Simulation summary

Within DFT-PBE, AlSiSr (P-6m2) is found to have a unit cell volume of 74.80 Å³ and a number of atoms in the cell of 3.